DFT results

When PbAlIO₆ in P312, no. 149 is calculated with r2SCAN meta-GGA, the heat capacity at 50 K and constant volume is 31.5 J/(mol K), the heat capacity at 100 K and constant volume is 64.8 J/(mol K), the heat capacity at 200 K and constant volume is 123.3 J/(mol K), the heat capacity at 298 K and constant volume is 161.1 J/(mol K), the heat capacity at 600 K and constant volume is 204.3 J/(mol K) and the heat capacity at 1000 K and constant volume is 216.9 J/(mol K).

We ran r2SCAN meta-GGA on cubic perovskite YRh₃B and found that its heat capacity at 50 K and constant volume is 30.0 J/(mol K), its heat capacity at 100 K and constant volume is 69.5 J/(mol K), its heat capacity at 200 K and constant volume is 97.5 J/(mol K), its heat capacity at 298 K and constant volume is 109.0 J/(mol K), its heat capacity at 600 K and constant volume is 120.0 J/(mol K) and its heat capacity at 1000 K and constant volume is 123.0 J/(mol K).

We ran r2SCAN meta-GGA on ε-VO(PO₄) in Cc, no. 9 and found that its heat capacity at 50 K and constant volume is 14.0 J/(mol K), its heat capacity at 100 K and constant volume is 41.3 J/(mol K), its heat capacity at 200 K and constant volume is 84.7 J/(mol K), its heat capacity at 298 K and constant volume is 112.0 J/(mol K), its heat capacity at 600 K and constant volume is 149.8 J/(mol K) and its heat capacity at 1000 K and constant volume is 164.5 J/(mol K).

When AlB2-type MgB₂ in P6/mmm, no. 191 is calculated with r2SCAN meta-GGA, the heat capacity at 50 K and constant volume is 1.2 J/(mol K), the heat capacity at 100 K and constant volume is 10.5 J/(mol K), the heat capacity at 200 K and constant volume is 33.0 J/(mol K), the heat capacity at 298 K and constant volume is 48.3 J/(mol K), the heat capacity at 600 K and constant volume is 66.0 J/(mol K) and the heat capacity at 1000 K and constant volume is 71.4 J/(mol K). In the lab, it shows a heat capacity of 11.43 cal/(mol K) (293 K).

When SnN2Se2 in C2/m is calculated with r2SCAN+rVV10, the heat capacity at 50 K and constant volume is 57.5 J/(mol K), the heat capacity at 100 K and constant volume is 91.0 J/(mol K), the heat capacity at 200 K and constant volume is 108.5 J/(mol K), the heat capacity at 298 K and constant volume is 113.0 J/(mol K), the heat capacity at 600 K and constant volume is 116.5 J/(mol K) and the heat capacity at 1000 K and constant volume is 119.5 J/(mol K).

When Sr2Si5N8 in Pmn21 is calculated with r2SCAN meta-GGA, the heat capacity at 50 K and constant volume is 30 J/(mol K), the heat capacity at 100 K and constant volume is 80 J/(mol K), the heat capacity at 200 K and constant volume is 165 J/(mol K), the heat capacity at 298 K and constant volume is 228 J/(mol K), the heat capacity at 600 K and constant volume is 320 J/(mol K) and the heat capacity at 1000 K and constant volume is 351 J/(mol K).

When KScS2 in R-3m is calculated with r2SCAN meta-GGA, the heat capacity at 50 K and constant volume is 19.2 J/(mol K), the heat capacity at 100 K and constant volume is 54.4 J/(mol K), the heat capacity at 200 K and constant volume is 83.6 J/(mol K), the heat capacity at 298 K and constant volume is 92.0 J/(mol K), the heat capacity at 600 K and constant volume is 97.6 J/(mol K) and the heat capacity at 1000 K and constant volume is 99.2 J/(mol K).

We ran r2SCAN meta-GGA on Ni₇PtSi₈ in P1̄, no. 2 and found that its heat capacity at 50 K and constant volume is 50 J/(mol K), its heat capacity at 100 K and constant volume is 165 J/(mol K), its heat capacity at 200 K and constant volume is 301 J/(mol K), its heat capacity at 298 K and constant volume is 349 J/(mol K), its heat capacity at 600 K and constant volume is 386 J/(mol K) and its heat capacity at 1000 K and constant volume is 394 J/(mol K).

We ran r2SCAN+rVV10 on C₁₆H₁₀CdN₆S₂ in P1̄, no. 2 and found that its heat capacity at 50 K and constant volume is 88 J/(mol K), its heat capacity at 100 K and constant volume is 172 J/(mol K), its heat capacity at 200 K and constant volume is 276 J/(mol K), its heat capacity at 298 K and constant volume is 371 J/(mol K), its heat capacity at 600 K and constant volume is 578 J/(mol K) and its heat capacity at 1000 K and constant volume is 710 J/(mol K).

We ran r2SCAN+rVV10 on C₁₀H₁₄B₂Cl₄MnN₂O₄ in P1̄, no. 2 and found that its heat capacity at 50 K and constant volume is 104 J/(mol K), its heat capacity at 100 K and constant volume is 204 J/(mol K), its heat capacity at 200 K and constant volume is 311 J/(mol K), its heat capacity at 298 K and constant volume is 400 J/(mol K), its heat capacity at 600 K and constant volume is 610 J/(mol K) and its heat capacity at 1000 K and constant volume is 740 J/(mol K).

We ran r2SCAN+U on jarosite-type RbFe₃(SeO₄)₂(OH)₆ and found that its heat capacity at 50 K and constant volume is 68 J/(mol K), its heat capacity at 100 K and constant volume is 174 J/(mol K), its heat capacity at 200 K and constant volume is 325 J/(mol K), its heat capacity at 298 K and constant volume is 416 J/(mol K), its heat capacity at 600 K and constant volume is 533 J/(mol K) and its heat capacity at 1000 K and constant volume is 580 J/(mol K).

We ran r2SCAN meta-GGA on TiFeAs in P-62m and found that its heat capacity at 50 K and constant volume is 12.0 J/(mol K), its heat capacity at 100 K and constant volume is 37.8 J/(mol K), its heat capacity at 200 K and constant volume is 61.2 J/(mol K), its heat capacity at 298 K and constant volume is 68.1 J/(mol K), its heat capacity at 600 K and constant volume is 73.2 J/(mol K) and its heat capacity at 1000 K and constant volume is 74.1 J/(mol K).